Computed values

OsSrO₃ in C2/m / r2SCAN meta-GGA / mean electron effective mass 3.10 electron masses
CaSrSe₂ in P6₃/mmc / r²SCAN+rVV10 / mean electron effective mass 0.49 electron masses
VMg₃O₄ in Cmmm / GGA-PBEsol / mean electron effective mass 0.36 electron masses
MnMg₂Br₆ in P3̄1m / r²SCAN+U+rVV10 / mean electron effective mass 3.60 electron masses
GaLi₂O₂F in P3̄m1 / GGA-PBEsol / mean electron effective mass 0.49 electron masses
NiKRb₂F₆ in I4/mmm / r²SCAN+U / mean electron effective mass 4.40 electron masses
1T-hafnium(IV) selenide / r²SCAN+rVV10, without spin-orbit coupling, over all directions / mean electron effective mass 0.52 electron masses
LuRb₃Br₄Cl₂ in P1̄ / r2SCAN meta-GGA / mean electron effective mass 0.41 electron masses
Ca2BiIO6 in R3 / GAM / mean electron effective mass 0.79 electron masses
Dy₂PmK₃Se₆ in C2/m / r²SCAN+rVV10 / mean electron effective mass 0.52 electron masses
Al₂AuCuS₄ in I4̄2m / r2SCAN meta-GGA / mean electron effective mass 0.23 electron masses
LiSr2TaN3F in Pbca / r2SCAN meta-GGA / mean electron effective mass 2.50 electron masses
GaIrS in Pmn2₁ / r2SCAN meta-GGA / mean electron effective mass 0.57 electron masses
Ga₃In₂P₃Se₃ in Pmm2 / r2SCAN meta-GGA / mean electron effective mass 0.14 electron masses
W₂SeSTe₂ in Pm / rVV10 (remark: doubtful) / mean electron effective mass 0.64 electron masses
Co2O3 in Pbcn / r²SCAN+U / mean electron effective mass 3.60 electron masses
LuLaS₃ in Cmcm / GGA-PBEsol / mean electron effective mass 0.52 electron masses
2H-molybdenum(IV) selenide / r²SCAN+rVV10 / mean electron effective mass 0.70 electron masses [measured: MoSe2 (P63/mmc): electron mass 0.8 m_e (monolayer)]
ReLaRb₂N₄ in I4̄ / r2SCAN meta-GGA / mean electron effective mass 0.72 electron masses
Ta₃Al₅La₂Sr₆O₂₄ in R3̄m / r2SCAN meta-GGA / mean electron effective mass 1.50 electron masses
FeTcHfSb in F4̄3m / r2SCAN meta-GGA / mean electron effective mass 2.40 electron masses
Ti₃GeO₈ in C222 / r2SCAN meta-GGA / mean electron effective mass 1.05 electron masses
Ba₅N₂S₂ in C2/m / GGA-PBEsol / mean electron effective mass 0.35 electron masses
C₁₀H₂₁ClN₂O in P2₁ / r²SCAN+rVV10 / mean electron effective mass 6.20 electron masses
SnZnRb₂Br₆ in R3̄ / r²SCAN+rVV10 / mean electron effective mass 0.31 electron masses
TiHf₂SiO₈ in P2/m / r2SCAN meta-GGA (remark: doubtful) / mean electron effective mass 1.39 electron masses
dilithium oxide (Li₂O) in Pnma, (100) biaxial strain, ε = +3% / HSE06 hybrid DFT / mean electron effective mass 0.74 electron masses
Cs₃F₂Cl in P3̄m1 / MGGAC / mean electron effective mass 0.62 electron masses
C₁₈H₁₆Br₂N₄ in P2₁/c / r²SCAN+rVV10 / mean electron effective mass 4.60 electron masses
U₃Ag₂S₈ in C2/m / r²SCAN+rVV10 / mean electron effective mass 0.72 electron masses
C34H18O2 in C2 / r²SCAN+rVV10 / mean electron effective mass 9.20 electron masses
LiLa2FeO6 in R-3 / r2SCAN meta-GGA (remark: not the ground state) / mean electron effective mass 1.50 electron masses